Simulation summary

compound	space group	case	functional	result
CeRh3B	Pm-3m	-	r²SCAN	Drude plasma energy ħΩ_p 1.99 eV; RMS Fermi velocity 1.60 ×10⁵ m/s; resistivity–mean free path product (ρλ) 36.9 ×10⁻¹⁶ Ω m²; current spin polarization -29 %
BeSi2Sb2	R-3m	-	r2SCAN+rVV10	cell volume per atom 21.8 A^3/atom
GaB2As3	P3m1	-	MACE-MPA-0 (machine-learned potential)	min. optical phonon freq. at Γ (imag. as negative) 68.74 cm⁻¹
ScTaAl	P4/nmm	-	r²SCAN	magnitude of CQ(Ta) 220 MHz; max. NQR freq. (Ta) 47.2 MHz; principal EFG component Vzz at the Al site -1.27 ×10²¹ V/m²; EFG asymmetry parameter η at the Al site 0.00; magnitude of CQ(Al) 4.49 MHz; max. NQR freq. (Al) 1.35 MHz
RuZnSb6	C2/m	-	r2SCAN+rVV10	avg. Bader charge (Ru) -0.49 e; avg. Bader charge (Zn) 0.22 e; avg. Bader charge (Sb) 0.04 e
C4H6Cl2N2OV	P-1	-	r2SCAN+rVV10	2p orbital population per N atom (occupied states) 3.6; mean energy of the filled nitrogen 2p states measured from the valence band edge -5.09 eV; 1s orbital population per H atom (occupied states) 0.6; mean energy of the filled hydrogen 1s states measured from the valence band edge -6.28 eV; 3p orbital population per Cl atom (occupied states) 5.6; mean energy of the filled chlorine 3p states measured from the valence band edge -2.38 eV
AgZnAsO4	I-4	holes	r2SCAN + SOC	Seebeck coefficient α for a doping density of 1e+18/cm³ at 300 K 741 μV/K; Seebeck coefficient α for a doping density of 1e+19/cm³ at 300 K 543 μV/K; Seebeck coefficient α for a doping density of 1e+20/cm³ at 300 K 346 μV/K; Seebeck coefficient α for a doping density of 1e+21/cm³ at 300 K 158 μV/K
Mn4Al11	P-1	-	r²SCAN	Drude plasma energy ħΩ_p 2.45 eV; RMS Fermi velocity 3.28 ×10⁵ m/s; resistivity–mean free path product (ρλ) 29.4 ×10⁻¹⁶ Ω m²; min. plasma freq. 1.88 eV; largest principal plasma frequency 2.91 eV; best-axis ρλ 23.3 ×10⁻¹⁶ Ω m²